First-principles data

GGA-PBEsol run on monoclinic SrCaCd4Bi4 in P2/m finished: conventional cell volume (10 atoms) = 306.9 Å³, volume per atom = 30.69 Å³
r²SCAN run on hexagonal SrCuSi in P63/mmc finished: conventional cell volume = 135.8 Å³, number of formula units Z = 2, volume per atom = 22.63 Å³
GGA-PBEsol run on LiCa2AlSe4 in I-4 finished: conventional cell volume = 448.1 Å³, number of atoms in the cell = 16
r²SCAN run on HgTa2PS2 in P-6m2 finished: conventional cell volume = 120.4 Å³, number of atoms in the cell = 6, volume per atom = 20.07 Å³